Calculated properties

Ca2SF2 (P-3m1)
functional: DFT-r2SCAN
vibrational entropy (50 K): 5.0 J/(mol K)
vibrational entropy (100 K): 28.5 J/(mol K)
vibrational entropy (200 K): 83.5 J/(mol K)
vibrational entropy (298 K): 126.0 J/(mol K)
vibrational entropy (600 K): 208.5 J/(mol K)
vibrational entropy (1000 K): 271.0 J/(mol K)

Mg2Sn3O8 (P63mc)
functional: DFT-r2SCAN
vibrational entropy (50 K): 12 J/(mol K)
vibrational entropy (100 K): 48 J/(mol K)
vibrational entropy (200 K): 138 J/(mol K)
vibrational entropy (298 K): 222 J/(mol K)
vibrational entropy (600 K): 415 J/(mol K)
vibrational entropy (1000 K): 572 J/(mol K)